DFT results

Formula & Space group & Theory & Result \\
\hline
BiPt2Se3 & P-3m1 & r2SCAN+rVV10 & Se 4p orbital occupancy per atom 4.3; occupied Se 4p band centre relative to E$_F$ -4.19 eV \\
NbWMo$_6$ & P4/mmm & r2SCAN meta-GGA & DOS at E$_F$ 0.41 per eV per atom \\
Zn$_2$AsCl & I-42d & r2SCAN+rVV10 & mass density 4.38 g/cm³; E$_{compound}$ − E$_{competing}$ phases 45 meV per atom; E$_{coh}$ per atom 2.55 eV atom⁻¹ \\
CsCl-type DyMg & - & r2SCAN meta-GGA & shear modulus of elasticity 22 GPa; E-modulus 56 GPa \\